1. AlSc<sub>7</sub>N<sub>8</sub> [Fmm2, orthorhombic]: MACE-MPA-0+D3(BJ) (machine-learned potential) min. optical phonon freq. at Γ (imag. as negative) 107.2 cm^-1
2. DyBi2O4Br [P4/mmm]: DFT (PBE) (remark: 4f moments left out) total magnetic moment per atom 0.0 μB/atom